Simulation summary

When LiSbO2 (P2_1/c, monoclinic) is calculated with r2SCAN+rVV10, the E_vac − E_CBM (monolayer) is 2.10 eV, the geometric thickness of one layer (without vdW radii) is 5.35 Å, the interlayer d-spacing of the bulk is 8.83 Å and the minimum interatomic separation between neighbouring layers is 3.92 Å.